First-principles data

## Li6NBr3 (Ibca), Li vacancy, site 16f at 0.11 0.11 0.46
r2SCAN with HSE06 band edges results
zero phonon line (electron capture at charge 0): 1.78 eV
relaxation energy (electron capture at charge 0): 0.74 eV
mean phonon energy (electron capture at charge 0): 54 meV
lower bound on the Huang Rhys factor (electron capture at charge 0): 13.8
classical barrier to nonradiative capture (electron capture at charge 0): 0.36 eV
emission peak if radiative (electron capture at charge 0): 1.04 eV

## Cu2InAlTe4 (I-4), Si(Al)
r2SCAN+rVV10 with HSE06 band edges results
zero phonon line (hole capture at charge 0): 1.15 eV
relaxation energy (hole capture at charge 0): 0.20 eV
mean phonon energy (hole capture at charge 0): 15 meV
lower bound on the Huang Rhys factor (hole capture at charge 0): 13.1
classical barrier to nonradiative capture (hole capture at charge 0): 1.11 eV
emission peak if radiative (hole capture at charge 0): 0.95 eV

## ZnV2O6 (Pbcn), Mo on V's site
r2SCAN with HSE06 band edges results
remark: further charges may be stable
zero phonon line (hole capture at charge 0): 2.70 eV
relaxation energy (hole capture at charge 0): 0.78 eV
mean phonon energy (hole capture at charge 0): 79 meV
emission peak if radiative (hole capture at charge 0): 1.92 eV

## MgAl2TiO6 (R3), Mg(Al), Wyckoff site 3a, x = 0, y = 0, z = 0.71
r2SCAN with HSE06 band edges results
remark: further charges may be stable
zero phonon line (electron capture at charge 0): 3.99 eV
relaxation energy (electron capture at charge 0): 1.21 eV
mean phonon energy (electron capture at charge 0): 66 meV
lower bound on the Huang Rhys factor (electron capture at charge 0): 18.3
classical barrier to nonradiative capture (electron capture at charge 0): 1.58 eV
emission peak if radiative (electron capture at charge 0): 2.77 eV

## MgCd2S3 (Imm2), S(i)
r2SCAN with HSE06 band edges results
zero phonon line (electron capture at charge +1): 2.12 eV
relaxation energy (electron capture at charge +1): 0.59 eV
mean phonon energy (electron capture at charge +1): 30 meV
lower bound on the Huang Rhys factor (electron capture at charge +1): 19.7
classical barrier to nonradiative capture (electron capture at charge +1): 0.99 eV
emission peak if radiative (electron capture at charge +1): 1.53 eV

## wolframite-type gallium tantalate, W(Ta)
DD-RSH-CAM results
zero phonon line (hole capture at charge 0): 4.21 eV
relaxation energy (hole capture at charge 0): 1.10 eV
mean phonon energy (hole capture at charge 0): 86 meV
lower bound on the Huang Rhys factor (hole capture at charge 0): 12.8
classical barrier to nonradiative capture (hole capture at charge 0): 2.20 eV
emission peak if radiative (hole capture at charge 0): 3.11 eV

## SrMg3TiN4 (I41/a), V(Ti)
r2SCAN with HSE06 band edges results
zero phonon line (hole capture at charge -2): 1.82 eV
relaxation energy (hole capture at charge -2): 0.58 eV
mean phonon energy (hole capture at charge -2): 49 meV
lower bound on the Huang Rhys factor (hole capture at charge -2): 11.8
classical barrier to nonradiative capture (hole capture at charge -2): 0.65 eV
emission peak if radiative (hole capture at charge -2): 1.23 eV

## SrZr(PO4)2 (P-1), Ho on Sr's site
r2SCAN with HSE06 band edges results
remark: further charges may be stable
zero phonon line (hole capture at charge 0): 4.68 eV
relaxation energy (hole capture at charge 0): 1.08 eV
mean phonon energy (hole capture at charge 0): 84 meV
classical barrier to nonradiative capture (hole capture at charge 0): 2.98 eV
emission peak if radiative (hole capture at charge 0): 3.60 eV
emission width at 300 K (hole capture at charge 0): 0.74 eV

## TiGeO4 (P21/c), Pm(Ti)
r2SCAN with HSE06 band edges results
remark: further charges may be stable
zero phonon line (electron capture at charge 0): 2.70 eV
relaxation energy (electron capture at charge 0): 1.17 eV
mean phonon energy (electron capture at charge 0): 65 meV
lower bound on the Huang Rhys factor (electron capture at charge 0): 18.0
classical barrier to nonradiative capture (electron capture at charge 0): 0.50 eV
emission peak if radiative (electron capture at charge 0): 1.52 eV

## calcite-type zinc carbonate, O(i)
r2SCAN with HSE06 band edges results
zero phonon line (electron capture at charge -1): 2.99 eV
relaxation energy (electron capture at charge -1): 2.20 eV
mean phonon energy (electron capture at charge -1): 90 meV
classical barrier to nonradiative capture (electron capture at charge -1): 0.07 eV

## TaOI2 (C2/m), N(O)
r2SCAN+rVV10 with HSE06 band edges results
zero phonon line (electron capture at charge 0): 1.09 eV
relaxation energy (electron capture at charge 0): 0.44 eV
mean phonon energy (electron capture at charge 0): 42 meV
lower bound on the Huang Rhys factor (electron capture at charge 0): 10.4
classical barrier to nonradiative capture (electron capture at charge 0): 0.24 eV
emission peak if radiative (electron capture at charge 0): 0.65 eV

## Ba3(VO)2(PO4)4 (P-1), O(i)
r2SCAN with HSE06 band edges results
zero phonon line (electron capture at charge +1): 1.83 eV
classical barrier to nonradiative capture (electron capture at charge +1): 0.04 eV

## Cu2InAlSe4 (I-4), Sn(In)
r2SCAN with HSE06 band edges results
zero phonon line (hole capture at charge 0): 1.08 eV
relaxation energy (hole capture at charge 0): 0.27 eV
mean phonon energy (hole capture at charge 0): 21 meV
lower bound on the Huang Rhys factor (hole capture at charge 0): 13.0
classical barrier to nonradiative capture (hole capture at charge 0): 0.59 eV
emission peak if radiative (hole capture at charge 0): 0.80 eV

## Ag3P11 (Cm), S(P), Wyckoff site 2a, x = 0.81, y = 0, z = 0.04
r2SCAN with HSE06 band edges results
zero phonon line (hole capture at charge 0): 0.94 eV
relaxation energy (hole capture at charge 0): 0.54 eV
mean phonon energy (hole capture at charge 0): 22 meV
lower bound on the Huang Rhys factor (hole capture at charge 0): 25.2
classical barrier to nonradiative capture (hole capture at charge 0): 0.07 eV

## corundum-type gallium oxide, V(O)
r2SCAN with HSE06 band edges results
remark: further charges may be stable
zero phonon line (hole capture at charge 0): 3.09 eV
relaxation energy (hole capture at charge 0): 1.43 eV
mean phonon energy (hole capture at charge 0): 41 meV
lower bound on the Huang Rhys factor (hole capture at charge 0): 34.5
classical barrier to nonradiative capture (hole capture at charge 0): 0.48 eV
emission peak if radiative (hole capture at charge 0): 1.66 eV

## TiSnO4 (I41md), Cr(Sn)
r2SCAN with HSE06 band edges results
zero phonon line (electron capture at charge 0): 1.78 eV
relaxation energy (electron capture at charge 0): 0.83 eV
mean phonon energy (electron capture at charge 0): 76 meV
lower bound on the Huang Rhys factor (electron capture at charge 0): 11.0
classical barrier to nonradiative capture (electron capture at charge 0): 0.27 eV
emission peak if radiative (electron capture at charge 0): 0.95 eV

## wolframite-type ScNbO4 (P2/c), Cl on O's site, site 4g at 0.24 0.11 0.59
DFT-HSE06 results
remark: further charges may be stable
zero phonon line (hole capture at charge 0): 4.11 eV
relaxation energy (hole capture at charge 0): 0.97 eV
mean phonon energy (hole capture at charge 0): 79 meV
lower bound on the Huang Rhys factor (hole capture at charge 0): 12.3
classical barrier to nonradiative capture (hole capture at charge 0): 2.54 eV
emission peak if radiative (hole capture at charge 0): 3.14 eV

## YCuTe2 (P3m1), Ni(Cu)
r2SCAN+rVV10 with HSE06 band edges results
remark: further charges may be stable
zero phonon line (electron capture at charge 0): 0.72 eV
relaxation energy (electron capture at charge 0): 0.17 eV
mean phonon energy (electron capture at charge 0): 16 meV
lower bound on the Huang Rhys factor (electron capture at charge 0): 10.9
classical barrier to nonradiative capture (electron capture at charge 0): 0.44 eV
emission peak if radiative (electron capture at charge 0): 0.55 eV

## C20H44Li2N4 (P-1), V(Li)
r2SCAN+rVV10 with HSE06 band edges results
zero phonon line (electron capture at charge 0): 2.70 eV
relaxation energy (electron capture at charge 0): 0.25 eV
mean phonon energy (electron capture at charge 0): 118 meV
classical barrier to nonradiative capture (electron capture at charge 0): 5.98 eV
emission peak if radiative (electron capture at charge 0): 2.45 eV
emission width at 300 K (electron capture at charge 0): 0.41 eV

## Hf2ON2 (P1), Hf(i)
r2SCAN with HSE06 band edges results
remark: further charges may be stable
zero phonon line (hole capture at charge +3): 1.76 eV
relaxation energy (hole capture at charge +3): 0.56 eV
mean phonon energy (hole capture at charge +3): 62 meV
lower bound on the Huang Rhys factor (hole capture at charge +3): 9.1
classical barrier to nonradiative capture (hole capture at charge +3): 0.64 eV
emission peak if radiative (hole capture at charge +3): 1.20 eV

## Lu(SeO3)F (P21/m), Hf on Lu's site
r2SCAN with HSE06 band edges results
zero phonon line (hole capture at charge 0): 3.62 eV
relaxation energy (hole capture at charge 0): 2.16 eV
mean phonon energy (hole capture at charge 0): 43 meV
lower bound on the Huang Rhys factor (hole capture at charge 0): 50.4
classical barrier to nonradiative capture (hole capture at charge 0): 0.25 eV
emission peak if radiative (hole capture at charge 0): 1.47 eV

## LuBi(BO3)2 (R-3), Ni(Lu)
r2SCAN with HSE06 band edges results
zero phonon line (hole capture at charge -3): 4.04 eV
relaxation energy (hole capture at charge -3): 1.01 eV
emission peak if radiative (hole capture at charge -3): 3.03 eV
emission width at 300 K (hole capture at charge -3): 0.60 eV

## Fr2ZrW3O12 (C2), O(i)
r2SCAN with HSE06 band edges results
zero phonon line (electron capture at charge +1): 2.80 eV
relaxation energy (electron capture at charge +1): 1.39 eV
mean phonon energy (electron capture at charge +1): 72 meV
lower bound on the Huang Rhys factor (electron capture at charge +1): 19.3
classical barrier to nonradiative capture (electron capture at charge +1): 0.36 eV
emission peak if radiative (electron capture at charge +1): 1.42 eV

## Ruddlesden-Popper K3Zn2F7, zinc on the potassium site, Wyckoff 4e, x = 0, y = 0, z = 0.18
r2SCAN with HSE06 band edges results
zero phonon line (hole capture at charge -1): 4.35 eV
relaxation energy (hole capture at charge -1): 1.79 eV
mean phonon energy (hole capture at charge -1): 30 meV
lower bound on the Huang Rhys factor (hole capture at charge -1): 59.7
classical barrier to nonradiative capture (hole capture at charge -1): 0.92 eV
emission peak if radiative (hole capture at charge -1): 2.56 eV